{"formula": "V-phase Sc2AlSi2", "xc": "r²SCAN with the coupling to phonons", "linear specific heat coefficient γ_el (r2SCAN, incl. any SOC correction) [mJ/(mol K²)]": 4.62}
{"formula": "CsCl-type RuSi", "xc": "r²SCAN with the coupling to phonons", "linear specific heat coefficient γ_el (r2SCAN, incl. any SOC correction) [mJ/(mol K²)]": 0.61}